At the r²SCAN with HSE06's opening level, an a-SiO₂/largely crystalline HfO₂ stack with a dipole layer of 75% Te/25% Ga oxide (remark: a learned potential made the glass) shows a calculated slab Eg of 4.131 eV.